| formula | space group | theory | ratio of the lowest phonon gap's upper edge to its lower (1 if there is no gap) by a learned potential | zero-point energy by a learned potential [meV per atom] | vibrational entropy at 298 K by a learned potential [J/(mol K)] |
|---|---|---|---|---|---|
| trigonal MgSb2SiTe6 | P-3 | PET-MAD, harmonic, on a structure that the potential relaxed and DFT didn't | 1.24 | 22.7 | 445 |